ClSZr (Pmmn, #59)
functional: r²SCAN
formation energy: -2.0 eV per atom

AsLaOTc (P4/nmm, #129)
functional: r²SCAN
formation energy: -2.0 eV per atom

Ba2Fe2O5 (C2, #5)
functional: r²SCAN
formation energy: -2.3 eV per atom

Cd2MgO6Te (R3, #146)
functional: r²SCAN
formation energy: -1.6 eV per atom

Li11BiO7 (C2/c)
functional: r²SCAN
formation energy: -1.9 eV per atom

V2W (Fd-3m, #227)
functional: PET-MAD-S 1.6 (machine-learned potential)
formation energy: 0.0 eV per atom

Cl4CoLi2 (Cmmm, #65)
functional: r²SCAN+rVV10
formation energy: -1.7 eV per atom

Ca2H5Ir (P4/nmm, #129)
functional: r²SCAN
formation energy: -0.7 eV per atom